ordered AgSe₀.₅S₁.₅ (space group Cc) | r²SCAN shifted to the HSE06 gap | long-wavelength index of refraction 2.68 | optical dielectric constant 7.19 | index of refraction at 589 nm 3.03 | long-wavelength refractive-index anisotropy 0.308 | Δn at 589 nm 0.495 | direct absorption onset at α = 1 μm⁻¹ 2.40 eV